{"compound": "Cs2Ce2S5", "space_group": "Cmce", "method": "r2SCAN+rVV10", "G-modulus [GPa]": 19.8, "Young modulus [GPa]": 51.8, "negative ratio of transverse to axial strain": 0.30, "mass per unit volume [g cm⁻³]": 4.68, "modulus of hydrostatic compression [GPa]": 43.3, "universal elastic anisotropy index": 1.0}
{"compound": "Tm4As3S3", "space_group": "P4mm", "method": "DFT-r2SCAN", "remark": "4f moments left out", "magnetization M [μB per atom]": 0.0}
{"compound": "Co₂Al₉", "space_group": "P2₁/c, no. 14", "method": "DFT-r2SCAN", "elastic constant C11 [GPa]": 230, "elastic constant C12 [GPa]": 64.0, "elastic constant C13 [GPa]": 48.2, "elastic constant C22 [GPa]": 231, "elastic constant C23 [GPa]": 62.9, "elastic constant C33 [GPa]": 237}
{"compound": "K₂BaPa₂O₇", "space_group": "I4/mmm, no. 139", "method": "DFT-r2SCAN", "m* of holes parallel to the (001) plane [m_e]": 3.5, "hole eff. mass (c direction) [m_e]": 12}